Calculated properties

When gold arsenide (AuAs) [Imma] is calculated with PBEsol, the volume of the unit cell is 157.7 Å³ and the number of atoms in the cell is 8.